Calculated properties

According to rev-vdW-DF2, Mg2ScPd3 (P4/mmm) has a formation energy of -0.79 eV/atom. According to LDA, Sc₂Cu₆Ge (C2/m) has a density of electronic states g(E) within roughly 0.2 eV on either side of the Fermi level of 0.536 states/eV per atom. According to r²SCAN with spin–orbit coupling, holes in Ag₂MgSnS₄ (I4̄) (remark: The undoped crystal's own electrons and holes change the coefficient by 10 μV/K or more up to 10¹⁸ per cm³ at 900 K, and the second set's often at heavier doping and lower temperature too. Those values hang on the gap, and on giving electrons and holes the same relaxation time. r2SCAN usually makes a gap too narrow. HSE06 gives these bands a gap of 1.94 eV) has a Seebeck coefficient at room temperature and a carrier concentration of 1e+18 cm⁻³ of 556 μV/K, a Seebeck coefficient at room temperature and a carrier concentration of 1e+19 cm⁻³ of 362 μV/K, a Seebeck coefficient at room temperature and a carrier concentration of 1e+20 cm⁻³ of 197 μV/K and a Seebeck coefficient at room temperature and a carrier concentration of 1e+21 cm⁻³ of 85 μV/K. According to r²SCAN+rVV10, the Ni(111)–GeO₂(110) (rutile type) interface has an interface spacing of 1.74 Å.